r2SCAN gives TlMo6Se8 (R-3) a unit-cell volume (hexagonal axes, 45 atoms) of 1001 Å³ and a volume per atom of 22.25 Å³.

HSE06 gives In3PbBi (P21/m) a unit-cell volume of 292.7 Å³ and a number of atoms in the cell of 10.

r2SCAN gives PdAg9Au2 (P4/mmm) a unit-cell volume of 204.8 Å³, a number of formula units Z of 1 and a volume per atom of 17.07 Å³.

PBEsol gives CdHgS2 (C2) a unit-cell volume (24 atoms) of 524.9 Å³.

PET-OMAD-S (machine-learned potential) gives SnSi2O6 (C222) a unit-cell volume of 291.9 Å³, a number of formula units Z of 2 and a volume per atom of 16.22 Å³.

PBEsol predicts that HfZr2GeO8 (P2/m) has a unit-cell volume of 126.2 Å³ and a number of atoms in the cell of 12.

r2SCAN predicts that GeNb5Se8 (C2/m) has a unit-cell volume of 578.8 Å³ and a number of formula units Z of 2.

PBEsol predicts that BaCu4Te2 (Cmmm) has a unit-cell volume of 285.2 Å³ and a number of formula units Z of 2.

PBE+D3(BJ) predicts that TaWS2Se2 (P3m1) has a unit-cell volume (6 atoms) of 116.1 Å³ and a volume per atom of 19.34 Å³.

r2SCAN+rVV10 predicts that Tl2Hg3S4 (C2/c) has a unit-cell volume (36 atoms) of 916.2 Å³ and a volume per atom of 25.45 Å³.

PBE+U predicts that LiCr2Te2O10 (C2/m) has a unit-cell volume (Z = 2) of 437.4 Å³.

PET-MAD-S 1.6 (machine-learned potential) gives Zr2InAl (P4/mmm) a unit-cell volume of 82.25 Å³ and a number of formula units Z of 1.

PET-OMat-S (machine-learned potential) gives MnAs2 (Pnnm) a unit-cell volume of 94.84 Å³ and a number of atoms in the cell of 6.

HISS gives CaHgAs (P-1) a unit-cell volume (Z = 2) of 154.3 Å³.

PBE+U predicts that Ba2MnF6 (Cmce) has a unit-cell volume (Z = 4) of 666.7 Å³.

r2SCAN+D3 predicts that B2 MgAg has a unit-cell volume of 35.08 Å³, a number of atoms in the cell of 2 and a volume per atom of 17.54 Å³.